First-principles data

CaSiTeO6 (P312)
functional: DFT-r2SCAN
bulk modulus: 130 GPa

Na2YbMoO4(PO4) (Ibca)
functional: DFT-r2SCAN
net moment: 0.08 μB per atom

tetragonal RuO₂ (ruthenium oxide) (P4₂/mnm), under biaxial strain of -2.25% in the (001) plane
functional: PBEsol+DMFT
largest lasting moment of a d shell in the paramagnet: 0.517 μB
largest instantaneous moment of a d shell: 1.621 μB
mass enhancement of the quasiparticles: 1.536

cubic ZrRu(100) on top of cubic bismuth iridate (100)
functional: r2SCAN+rVV10
work of separation: 5.87 J/m²
shortest distance across: 2.01 Å
contact potential: -0.137 eV

tetragonal V-Mn-Ga compound VMnGa (I4mm), constrained to the VMnAl lattice
functional: MACE-MPA-0 (machine-learned potential)
remark: without LO-TO splitting
top optical phonon: 270 cm⁻¹

monoclinic Ba₂Cu₂HfSe₅ (barium copper hafnium selenide) (C2/m)
functional: r2SCAN+rVV10
hole mass (along b): 0.35 m_e
hole mass (at 17° from [10−1]): 1.0 m_e
hole mass (at 7° from [101]): 1.2 m_e

ScWN3 (P21/m), W on Sc's site
functional: r2SCAN with HSE06 band edges
unpaired electrons (charge +3): 0.00
unpaired electrons (charge +2): 1
unpaired electrons (charge +1): 2
unpaired electrons (charge -1): 0.00

InMnF3 (Ama2), (010) surface, 13.5 Å film
functional: optB88-vdW
remark: not the ground state; doubtful: it includes the strain energy of another functional's geometry
surface energy: 0.16 J/m²